Computed values

compound  symmetry  functional  result
MgIn₅Ga  #123  r2SCAN  ε″ (interband, 0.5 eV) 125; ε″ (interband, 0.75 eV) 85; ε″ (interband, 1 eV) 62; ε″ (interband, 1.25 eV) 69; ε″ (interband, 1.5 eV) 44; ε″ (interband, 2 eV) 20
Sc₃ZnC  #74  r2SCAN  ε″ (interband, 0.5 eV) 20; ε″ (interband, 0.75 eV) 13; ε″ (interband, 1 eV) 17; ε″ (interband, 1.25 eV) 18; ε″ (interband, 1.5 eV) 18; ε″ (interband, 2 eV) 14
CaPd₄AlSn₂  #166  r2SCAN  ε″ (interband, 3 eV) 6.8; ε″ (interband, 5 eV) 6.1
Ca₂NiCu  #11  r2SCAN  ε″ (interband, 0.5 eV) 37; ε″ (interband, 0.75 eV) 39; ε″ (interband, 1 eV) 26; ε″ (interband, 1.25 eV) 18; ε″ (interband, 1.5 eV) 16; ε″ (interband, 2 eV) 14
MgScNb2N4  P2/m  r2SCAN  ε″ (interband, 0.5 eV) 21; ε″ (interband, 0.75 eV) 10; ε″ (interband, 1 eV) 5.2; ε″ (interband, 1.25 eV) 2.9; ε″ (interband, 1.5 eV) 1.9; ε″ (interband, 2 eV) 2.1
YRh₃Cu₂  #191  r2SCAN  ε″ (interband, 0.5 eV) 96; ε″ (interband, 0.75 eV) 69; ε″ (interband, 1 eV) 66; ε″ (interband, 1.25 eV) 51; ε″ (interband, 1.5 eV) 34; ε″ (interband, 2 eV) 24
BaBi₂Sb  #123  r2SCAN+rVV10  ε″ (interband, 3 eV) 7.3; ε″ (interband, 5 eV) 3.9
Ca₃Au₃Si  #12  r2SCAN  ε″ (interband, 0.5 eV) 74; ε″ (interband, 0.75 eV) 36; ε″ (interband, 1 eV) 25; ε″ (interband, 1.25 eV) 20; ε″ (interband, 1.5 eV) 17; ε″ (interband, 2 eV) 11
Sc₄CuZn₂Ga  #166  r2SCAN  ε″ (interband, 0.5 eV) 18; ε″ (interband, 0.75 eV) 6.9; ε″ (interband, 1 eV) 7.4; ε″ (interband, 1.25 eV) 14; ε″ (interband, 1.5 eV) 17; ε″ (interband, 2 eV) 17
LaAu₈Al₄  #139  r2SCAN  ε″ (interband, 0.5 eV) 81; ε″ (interband, 0.75 eV) 59; ε″ (interband, 1 eV) 54; ε″ (interband, 1.25 eV) 33; ε″ (interband, 1.5 eV) 26; ε″ (interband, 2 eV) 17
VSn₄  #229  r2SCAN  ε″ (interband, 0.5 eV) 18; ε″ (interband, 0.75 eV) 46; ε″ (interband, 1 eV) 68; ε″ (interband, 1.25 eV) 33; ε″ (interband, 1.5 eV) 47; ε″ (interband, 2 eV) 20
ThRh₂B₂C  #139  r2SCAN  ε″ (interband, 3 eV) 12; ε″ (interband, 5 eV) 7.0